orthorhombic La2Cu5Ga3 (Ibam) by r²SCAN → lanthanum 5d density of states at the Fermi energy per eV per lanthanum atom 1.22, lanthanum 4f density of states at the Fermi energy per eV per lanthanum atom 0.099, copper 3d density of states at the Fermi energy per eV per copper atom 0.16, gallium 4s density of states at the Fermi energy per eV per gallium atom 0.059, gallium 4p density of states at the Fermi energy per eV per gallium atom 0.91